At the r2SCAN level, Co3AlO6 in Pc shows a max. principal κL (300 K, BTE, r2SCAN) of 68.77 W m⁻¹ K⁻¹. At the r2SCAN level, Sc6MnSb2 in P-62m, No. 189 shows a local magnetic moment on Mn of -3.45 μB. At the HSE06 level, NaLi3NiTeO6 in C2, No. 5 shows a calculated VBM–CBM gap of 4.3 eV. At the r2SCAN with spin–orbit coupling level, electron transport in Sc4Zr3O12 in P1, No. 1 shows a maximum PF/τ at 300 K of 4.7 ×10¹⁰ W/(m K² s), a maximum PF/τ at 600 K of 6.4 ×10¹⁰ W/(m K² s) and a maximum PF/τ at 900 K of 7.5 ×10¹⁰ W/(m K² s). At the r2SCAN+rVV10 level, Fm-3m MgO (100) grown on I4/mmm Ca4Sb2O (001) shows a W_sep of 0.519 J/m², a shortest distance across the interface of 2.37 Å and a dipole potential step across the interface of -0.835 eV. At the LDA level, NbTa3 in P4/mmm (on the lattice of NbMo3) shows a density of states N(E) averaged over approximately EF ± 0.2 eV of 1.172 states/eV per atom and a mean carrier speed at the Fermi energy of 5.952 10⁵ m/s. According to r2SCAN, Cu3BiTe4 in C2/m, No. 12 has a minimum optical phonon frequency ω_min at the Γ point (imaginary modes negative) of 10.36 cm⁻¹. According to r2SCAN, Li3Ca2NpS6 in C2/m, No. 12 has an energy above the hull (EAH) of 40 meV/atom, an E_coh per atom of 4.41 eV per atom, a crystallographic density Dx of 3.54 g cm⁻³ and an E_form (SOC) of -1.835 eV per atom. According to r2SCAN+rVV10, Y2ScSb2 in P4/mbm, No. 127 has a net magnetic moment μ of 0.2 Bohr magnetons per atom. At the PBEsol level, Cu2Cr3TaS8 in R-3m, No. 166 (remark: not the ground state) shows a transverse wave speed cT in a polycrystalline solid of 2.787 km/s and a Debye temperature from elastic constants of 363.4 K. At the AM05 level, LaCuO2 in P6_3/mmc, No. 194 (+0.5% isotropic strain within the (0001) plane) shows a strain energy of 0.513 meV/atom and an average in-plane normal stress (+ tensile, − compressive) of 0.897 GPa. According to r2SCAN, La3Ni2Pt7 in R-3m, No. 166 has a minimum nickel–platinum bond distance d_min of 2.55 Å, a shortest Pt–Pt bond length of 2.71 Å, a minimum lanthanum–nickel bond distance d_min of 3.14 Å and a minimum lanthanum–platinum bond distance d_min of 3.14 Å. According to r2SCAN with HSE06 band edges, Pb_{Bi} in La4Bi2O9 in P1, No. 1 (lattice site 1a (0.62 0.08 0.32), growth environment most favourable for its incorporation) (remark: further charges may be stable) has a formation energy (charge 0, Fermi level at VBM) of 0.57 eV and a formation energy (charge -1, Fermi level at VBM) of 1.55 eV. At the r2SCAN level, Sr2Zn2O2TeSe in P3m1, No. 156 (at a temperature of 300 K) shows a median phonon group velocity (heat-carrying modes, minimum-κ direction) of 1.8 km/s and a median lifetime of heat-carrying phonons along the direction of lowest thermal conductivity of 16 ps. According to r2SCAN, La2Rh4PtSn3 in P-4m2, No. 115 has an enthalpy of formation of -0.7 eV per atom. At the r2SCAN+U level, FrCrF4 in P-62m, No. 189 shows a size of the spin moment per chromium atom with spin-orbit interaction included of 2.35 μB.